HSE06 with spin-orbit coupling where it matters, averaged at 300 K, over all directions predicts that Ga4Se3S (space group P63mc) has a mean hole mass in HSE06 of 0.43 mₑ. HSE06 with spin-orbit coupling where it matters, averaged at 300 K, over all directions gives Ag₂HgS₃SeSn (space group Cm) a mean hole mass in HSE06 of 0.67 mₑ.